DFT results

r2SCAN gives orthorhombic ordered Ta₀.₅Nb₀.₅Ni₃ in Pmm2, No. 25 a N(E_F) including spin-orbit coupling of 0.61 per eV per atom and an E_coh (SOC) of 5.47 eV per atom. r2SCAN gives tetragonal CaHfNi₂ in P4/mmm, No. 123 a N(E_F) including spin-orbit coupling of 0.59 per eV per atom and an E_coh (SOC) of 4.58 eV per atom. r2SCAN+rVV10 predicts that rhombohedral Y₈PTe₃Se₃ in R-3m, No. 166 has a N(E_F) including spin-orbit coupling of 0.34 per eV per atom. r2SCAN predicts that monoclinic ScHf₂Zr₃N₆ in C2/m, No. 12 has a N(E_F) including spin-orbit coupling of 0.27 per eV per atom and an E_coh (SOC) of 7.12 eV per atom. r2SCAN+rVV10 predicts that monoclinic PdIrTe₄ in P2/m, No. 10 has a N(E_F) including spin-orbit coupling of 0.33 per eV per atom. r2SCAN+U gives triclinic Bi₄CoFe₃O₈(AsO₄)₄ in P-1, No. 2 a N(E_F) including spin-orbit coupling of 0.13 per eV per atom. r2SCAN gives monoclinic PtAgAu₂ in Cm, No. 8 a N(E_F) including spin-orbit coupling of 0.38 per eV per atom. r2SCAN predicts that hexagonal tungsten carbide in P-6m2, No. 187 has a N(E_F) including spin-orbit coupling of 0.13 per eV per atom and an E_coh (SOC) of 7.76 eV per atom. When WC (P-6m2) is measured, the cohesive energy is 376 kcal/mol. r2SCAN predicts that orthorhombic Y₃RhPt₂Al₂Sn in Amm2, No. 38 has a N(E_F) including spin-orbit coupling of 0.66 per eV per atom. r2SCAN gives orthorhombic W₃CrB₂ in Fmm2, No. 42 a N(E_F) including spin-orbit coupling of 0.58 per eV per atom and an E_coh (SOC) of 6.67 eV per atom. r2SCAN predicts that tetragonal Zr₅TaSi₄ in P4/m, No. 83 has a N(E_F) including spin-orbit coupling of 0.58 per eV per atom and an E_coh (SOC) of 6.30 eV per atom. r2SCAN+rVV10 predicts that monoclinic Ta₂WTe₆ in C2/m, No. 12 has a N(E_F) including spin-orbit coupling of 0.28 per eV per atom.